DFT results

DFT-r2SCAN run on Zr3Pd2Cu (P4/mmm) finished: width of the photon-energy range with hyperbolic dispersion = 0.00 eV, mean imaginary part of the interband dielectric function from 800 to 2500 nm = 45
DFT-r2SCAN run on Hf3Rh2Au3 (P-62m) finished: width of the photon-energy range with hyperbolic dispersion = 0.00 eV, mean imaginary part of the interband dielectric function from 800 to 2500 nm = 43
DFT-r2SCAN run on La3Ag4Si2 (C2/m) finished: width of the photon-energy range with hyperbolic dispersion = 0.00 eV, mean imaginary part of the interband dielectric function from 800 to 2500 nm = 28
DFT-r2SCAN run on CaLaRh4Sn2 (P-6m2) finished: width of the photon-energy range with hyperbolic dispersion = 0.00 eV, mean imaginary part of the interband dielectric function from 800 to 2500 nm = 36
DFT-r2SCAN run on W₃Ta₁₃ (Amm2) finished: width of the photon-energy range with hyperbolic dispersion = 0.00 eV, mean imaginary part of the interband dielectric function from 800 to 2500 nm = 17
DFT-r2SCAN run on Rh₅BaSb₂ (Immm) finished: width of the photon-energy range with hyperbolic dispersion = 0.00 eV, mean imaginary part of the interband dielectric function from 800 to 2500 nm = 40
r2SCAN+rVV10 run on Sn2BiSb2 (R-3m) finished: width of the photon-energy range with hyperbolic dispersion = 0.00 eV, mean imaginary part of the interband dielectric function from 800 to 2500 nm = 100
DFT-r2SCAN run on Pd₃Y₂ (Immm) finished: width of the photon-energy range with hyperbolic dispersion = 0.00 eV, mean imaginary part of the interband dielectric function from 800 to 2500 nm = 26
DFT-r2SCAN run on Sn₅Ga₂Ca₅ (C2/m) finished: width of the photon-energy range with hyperbolic dispersion = 0.06 eV, mean imaginary part of the interband dielectric function from 800 to 2500 nm = 29
DFT-r2SCAN run on Ga₃ZnRh₄Y₂ (P-4m2) finished: width of the photon-energy range with hyperbolic dispersion = 0.00 eV, mean imaginary part of the interband dielectric function from 800 to 2500 nm = 41
DFT-r2SCAN run on Pd₈Ge₂S (C2/m) finished: width of the photon-energy range with hyperbolic dispersion = 0.00 eV, mean imaginary part of the interband dielectric function from 800 to 2500 nm = 30
DFT-r2SCAN run on BePt₄Pa₂Si₃ (P-4m2) finished: width of the photon-energy range with hyperbolic dispersion = 0.00 eV, mean imaginary part of the interband dielectric function from 800 to 2500 nm = 31
DFT-r2SCAN run on Y3MgRh2 (Ibam) finished: width of the photon-energy range with hyperbolic dispersion = 0.00 eV, mean imaginary part of the interband dielectric function from 800 to 2500 nm = 33
DFT-r2SCAN run on CuY₃Se₂ (C2/m) finished: width of the photon-energy range with hyperbolic dispersion = 0.00 eV, mean imaginary part of the interband dielectric function from 800 to 2500 nm = 26
DFT-r2SCAN run on Cu₂Pd₃La₃ (Cmcm) finished: width of the photon-energy range with hyperbolic dispersion = 0.00 eV, mean imaginary part of the interband dielectric function from 800 to 2500 nm = 42
DFT-r2SCAN run on Pt₇PdSi₂ (I4/mmm) finished: width of the photon-energy range with hyperbolic dispersion = 0.00 eV, mean imaginary part of the interband dielectric function from 800 to 2500 nm = 45
DFT-r2SCAN run on Ni₂YLaSi₂ (P-3m1) finished: width of the photon-energy range with hyperbolic dispersion = 0.00 eV, mean imaginary part of the interband dielectric function from 800 to 2500 nm = 36
DFT-r2SCAN run on CuNi₃La₂Si₄ (P-4m2) finished: width of the photon-energy range with hyperbolic dispersion = 0.00 eV, mean imaginary part of the interband dielectric function from 800 to 2500 nm = 28
DFT-r2SCAN run on Zn₄Rh₅Mo (P4/mmm) finished: width of the photon-energy range with hyperbolic dispersion = 0.00 eV, mean imaginary part of the interband dielectric function from 800 to 2500 nm = 33
DFT-r2SCAN run on YbAuIn2 (Cmcm) finished: width of the photon-energy range with hyperbolic dispersion = 0.00 eV, mean imaginary part of the interband dielectric function from 800 to 2500 nm = 40
DFT-r2SCAN run on Y2PdCu3Al4 (P-4m2) finished: width of the photon-energy range with hyperbolic dispersion = 0.00 eV, mean imaginary part of the interband dielectric function from 800 to 2500 nm = 31
DFT-r2SCAN run on Ag₄YLa (Cmmm) finished: width of the photon-energy range with hyperbolic dispersion = 0.00 eV, mean imaginary part of the interband dielectric function from 800 to 2500 nm = 21
DFT-r2SCAN run on In₂Au₄Ca₃ (C2/m) finished: width of the photon-energy range with hyperbolic dispersion = 0.00 eV, mean imaginary part of the interband dielectric function from 800 to 2500 nm = 33
DFT-r2SCAN run on GaZn₂Au₄Ca (R-3m) finished: width of the photon-energy range with hyperbolic dispersion = 0.00 eV, mean imaginary part of the interband dielectric function from 800 to 2500 nm = 43
DFT-r2SCAN run on Ag₃PdCa₂ (Cm) finished: width of the photon-energy range with hyperbolic dispersion = 0.00 eV, mean imaginary part of the interband dielectric function from 800 to 2500 nm = 24
DFT-r2SCAN run on Ti10PtSb5 (I422) finished: width of the photon-energy range with hyperbolic dispersion = 0.00 eV, mean imaginary part of the interband dielectric function from 800 to 2500 nm = 43
DFT-r2SCAN run on GaCu₅Sc₆ (Cmmm) finished: width of the photon-energy range with hyperbolic dispersion = 0.00 eV, mean imaginary part of the interband dielectric function from 800 to 2500 nm = 22
DFT-r2SCAN run on AlNi₂Sr (P6₃/mmc) finished: width of the photon-energy range with hyperbolic dispersion = 0.28 eV, mean imaginary part of the interband dielectric function from 800 to 2500 nm = 13
DFT-r2SCAN run on Zn₂LaSi₂ (I4/mmm) finished: width of the photon-energy range with hyperbolic dispersion = 0.00 eV, mean imaginary part of the interband dielectric function from 800 to 2500 nm = 27
DFT-r2SCAN run on Sn₃Pd₄Si (Pm) finished: width of the photon-energy range with hyperbolic dispersion = 0.00 eV, mean imaginary part of the interband dielectric function from 800 to 2500 nm = 29
DFT-r2SCAN run on Cu₃IrZr₄ (R-3m) finished: width of the photon-energy range with hyperbolic dispersion = 0.00 eV, mean imaginary part of the interband dielectric function from 800 to 2500 nm = 48
DFT-r2SCAN run on Ca2Mg6Zn3 (P-62m) finished: width of the photon-energy range with hyperbolic dispersion = 0.00 eV, mean imaginary part of the interband dielectric function from 800 to 2500 nm = 45